{"formula": "LaYPd2In4 intermetallic", "sg": "#38", "xc": "r²SCAN", "n(La 5d) per atom summed over filled states": 2.2, "centroid of the occupied La 5d PDOS (E_F = 0) [eV]": -2.31, "n(La 4f) per atom summed over filled states": 0.2, "centroid of the occupied La 4f PDOS (E_F = 0) [eV]": -1.80, "n(Y 4d) per atom summed over filled states": 1.9, "centroid of the occupied Y 4d PDOS (E_F = 0) [eV]": -2.17}
{"formula": "Mo0.75W0.25Se2 on ZrS2", "xc": "r2SCAN+rVV10 with HSE06 band edges", "remark": "this method failed a lab check: barrier for holes", "VBO (bottom layer − the top layer) [eV]": -1.397}